Computed values

| crystal | symmetry | functional | result |
|---|---|---|---|
| Ni20Zn3P6 | Fm-3m | r2SCAN | ⟨V$_{Bader}$⟩(Ni) 11.0 Å^3; ⟨V$_{Bader}$⟩(Zn) 12.0 Å^3; ⟨V$_{Bader}$⟩(P) 11.8 Å^3 |
| C$_8$H$_8$AgF$_3$N$_4$O$_3$S | P$\bar{1}$, triclinic | r2SCAN+rVV10 | ⟨V$_{Bader}$⟩(Ag) 21.0 Å^3; ⟨V$_{Bader}$⟩(C) 8.0 Å^3; ⟨V$_{Bader}$⟩(O) 17.1 Å^3; ⟨V$_{Bader}$⟩(N) 12.7 Å^3; ⟨V$_{Bader}$⟩(H) 6.0 Å^3; ⟨V$_{Bader}$⟩(S) 4.7 Å^3 |
| La$_2$N$_2$Se | C2/c, monoclinic | r2SCAN | ⟨V$_{Bader}$⟩(La) 20.6 Å^3; ⟨V$_{Bader}$⟩(N) 13.3 Å^3; ⟨V$_{Bader}$⟩(Se) 32.8 Å^3 |
| In$_4$Mg$_3$La$_2$ | Cmce, orthorhombic | r2SCAN | ⟨V$_{Bader}$⟩(La) 27.0 Å^3; ⟨V$_{Bader}$⟩(Mg) 9.0 Å^3; ⟨V$_{Bader}$⟩(In) 39.4 Å^3 |
| Pt$_5$Cr$_3$ | Cmmm, orthorhombic | r2SCAN | ⟨V$_{Bader}$⟩(Cr) 9.9 Å^3; ⟨V$_{Bader}$⟩(Pt) 17.4 Å^3 |
| RbSrBrCl2 | P4/mbm | r2SCAN+rVV10 | ⟨V$_{Bader}$⟩(Rb) 31.9 Å^3; ⟨V$_{Bader}$⟩(Sr) 18.3 Å^3; ⟨V$_{Bader}$⟩(Br) 46.4 Å^3; ⟨V$_{Bader}$⟩(Cl) 37.4 Å^3 |
| Cu$_2$PtY$_6$ | Immm, orthorhombic | r2SCAN | ⟨V$_{Bader}$⟩(Y) 21.3 Å^3; ⟨V$_{Bader}$⟩(Pt) 41.8 Å^3; ⟨V$_{Bader}$⟩(Cu) 26.8 Å^3 |
| LaMgGe2 | Pnma | r2SCAN | ⟨V$_{Bader}$⟩(La) 24.0 Å^3; ⟨V$_{Bader}$⟩(Mg) 7.4 Å^3; ⟨V$_{Bader}$⟩(Ge) 30.1 Å^3 |
| La$_6$Sb$_2$PTe$_3$ | C2/m, monoclinic | r2SCAN+rVV10 | ⟨V$_{Bader}$⟩(La) 24.3 Å^3; ⟨V$_{Bader}$⟩(Sb) 43.0 Å^3; ⟨V$_{Bader}$⟩(P) 34.7 Å^3; ⟨V$_{Bader}$⟩(Te) 43.5 Å^3 |
| Zn$_2$Sr$_3$Ge$_4$ | C2/m, monoclinic | r2SCAN | ⟨V$_{Bader}$⟩(Sr) 20.2 Å^3; ⟨V$_{Bader}$⟩(Zn) 20.8 Å^3; ⟨V$_{Bader}$⟩(Ge) 29.7 Å^3 |
| TlTh2(PO4)3 | C2/c | r2SCAN | ⟨V$_{Bader}$⟩(Tl) 28.8 Å^3; ⟨V$_{Bader}$⟩(Th) 16.9 Å^3; ⟨V$_{Bader}$⟩(P) 2.8 Å^3; ⟨V$_{Bader}$⟩(O) 14.6 Å^3 |
| Y5Si4 | P21/c | r2SCAN | ⟨V$_{Bader}$⟩(Y) 17.0 Å^3; ⟨V$_{Bader}$⟩(Si) 31.7 Å^3 |
| Mg4AuZn | I422 | r2SCAN | ⟨V$_{Bader}$⟩(Mg) 10.3 Å^3; ⟨V$_{Bader}$⟩(Au) 42.4 Å^3; ⟨V$_{Bader}$⟩(Zn) 33.8 Å^3 |
| β-CaP$_2$O$_6$ | - | r2SCAN | ⟨V$_{Bader}$⟩(Ca) 12.4 Å^3; ⟨V$_{Bader}$⟩(P) 2.8 Å^3; ⟨V$_{Bader}$⟩(O) 16.0 Å^3 |
| Hg$_2$AgCs$_3$Cl$_8$ | P$\bar{3}$m1, trigonal | r2SCAN+rVV10 | ⟨V$_{Bader}$⟩(Cs) 39.0 Å^3; ⟨V$_{Bader}$⟩(Ag) 18.4 Å^3; ⟨V$_{Bader}$⟩(Hg) 25.1 Å^3; ⟨V$_{Bader}$⟩(Cl) 33.1 Å^3 |
| Ir$_5$La | P6/mmm, hexagonal | r2SCAN | ⟨V$_{Bader}$⟩(La) 19.0 Å^3; ⟨V$_{Bader}$⟩(Ir) 17.5 Å^3 |